Simulation summary

CaTiO2S (space group P4/mmm) / MACE-MPA-0 (machine-learned potential) / unit cell volume (5 atoms) 74.15 Å³